Computed values

1. Ca3Zn4Sn2 in C2/m, 119Sn Mössbauer spectrum: r2SCAN meta-GGA Sn isomer shift relative to CaSnO3 or SnO2 1.82 mm/s, Mössbauer quadrupole splitting of tin -0.34 mm/s, Vzz(Sn) 4.04 ×10²¹ V/m², asymmetry parameter of the electric field gradient at Sn 0.25
2. Au3Ba2MgSn4 in P-4m2: r2SCAN meta-GGA ε2 at 0.5 eV excluding the intraband (Drude) term 60, ε2 at 0.75 eV excluding the intraband (Drude) term 27, ε2 at 1 eV excluding the intraband (Drude) term 19, ε2 at 1.25 eV excluding the intraband (Drude) term 16, ε2 at 1.5 eV excluding the intraband (Drude) term 13, ε2 at 2 eV excluding the intraband (Drude) term 14
3. BeHgMgS3 in P3m1: PET-MAD-S 1.6+D3(BJ) (machine-learned potential) modulus of rigidity (Hill average) 21.06 GPa, Hill-averaged Young's modulus 57.04 GPa, elastic stiffness coefficient c11 86.64 GPa, elastic stiffness coefficient c12 47.78 GPa, elastic stiffness coefficient c13 45.93 GPa, elastic stiffness coefficient c33 150.6 GPa
4. KC4N3 in P-1: r2SCAN meta-GGA formation enthalpy 0.09 eV/atom
5. K2HgPt(CN)6·2H2O in P21/c: r²SCAN+rVV10 modulus of the oxygen nuclear quadrupole coupling e²Qq/h 8.99 MHz, highest pure quadrupole resonance frequency of oxygen 2.45 MHz
6. Br6InY in C2, 300 K: r²SCAN+rVV10 κph ∥ a 0.99 W/(m K), κ_lat (b axis) 0.95 W/(m K), lattice thermal conductivity along [001] 0.49 W/(m K)
7. AsGe2Hg2P3 in C2, 600 K: r2SCAN meta-GGA cubic anharmonic force as a percentage of the harmonic force at classical thermal displacements 26, percent of heat-carrying phonon scattering due to four-phonon processes 31, percentage of κ_lat carried by phonon coherences 11
8. Er2O6W in P2/c: r2SCAN meta-GGA second-order elastic constant C11 280 GPa, second-order elastic constant C12 113 GPa, second-order elastic constant C13 121 GPa, second-order elastic constant C22 331 GPa, second-order elastic constant C23 122 GPa, second-order elastic constant C33 290 GPa
9. ordered ZnTe0.8S0.2 in Imm2, tellurium antisite on the zinc site (Te_Zn), Wyckoff position 2a (0, 0, 0): r²SCAN+rVV10 with HSE06 band edges E_ZPL (hole capture, initial charge -1) 1.28 eV, relaxation energy E_rel (hole capture, initial charge -1) 0.63 eV, mean phonon energy ħω for hole capture at q = -1 12 meV, lower bound on the Huang–Rhys factor S for hole capture in charge state -1 52.1, classical activation barrier to radiationless hole capture at a centre of charge -1 0.17 eV, vertical emission energy for radiative hole capture by the -1 state 0.66 eV
10. Ca2CrO6V in P21/c: r²SCAN+U and HSE06 frequency of the strongest IR mode 270 cm⁻¹, maximum IR mode intensity 3844 km/mol, sum of IR intensities 18425 km/mol, ωLO,max 794 cm⁻¹
11. FeHf3Rh2 in P4/mmm: r2SCAN meta-GGA μ_0M_s 0.13 T, DOS spin polarization at EF 21 %
12. Cu5GeO4 in P21/c: HSE06 hybrid DFT net magnetization 0.00 μB per atom